According to HSE06, monoclinic Cu2CdGeTeS3 (space group Cm, no. 8) has a calculated band gap of 1.20 eV.
According to HSE06, monoclinic rubidium lithium chromium telluride RbLiCrTe3 (space group P21/m, no. 11) has a calculated band gap of 0.00 eV.
According to an optimally tuned hybrid with spin-orbit coupling, Cu2InAlS4 (space group I-4) has a calculated band gap of 2.32 eV.
At the OFR2 level, rhombohedral intermetallic MgHf2Pt4Zn (space group R-3m, no. 166) shows a calculated band gap of 0.00 eV.
According to PBEsol+SOC, tetragonal intermetallic Ti2PdAl8 (space group P4/mmm, no. 123) has a calculated band gap of 0.00 eV.
According to HSE06, tetragonal LiMgPS4 (space group I-4, no. 82) has a calculated band gap of 3.86 eV.
At the HSE06 level, tetragonal intermetallic Co4Ga (space group I4/m, no. 87) (-3.6% biaxial strain parallel to (001), zero out-of-plane strain) shows a calculated band gap of 0.00 eV.
According to DSH+SOC, Rb2AgTlI4 (space group P2/m) has a calculated band gap of 4.61 eV.
According to HSE06, C16H12N4O4Zn (space group C2/c) has a calculated band gap of 4.04 eV.
According to WC, trigonal scandium indium gallium oxide Sc2InGaO6 (space group P-3m1, no. 164) (-3% axial strain along [0001] at fixed cross-section) has a calculated band gap of 2.20 eV.
At the HSE06 level, the (010) surface of Ba3Ag2Sn2 (space group C2/m) (7.4 Å film) shows a calculated band gap of 0.00 eV.
At the PBEsol level, monoclinic copper tin arsenide CuSn2As3 (space group Cc, no. 9) shows a calculated band gap of 0.00 eV.